DFT results

NASICON-type NaTi₂(AsO₄)₃ by HSE06 -> theoretical electronic band gap 4.33 eV
RuNbO4 in I41md by HSE06 -> theoretical electronic band gap 1.24 eV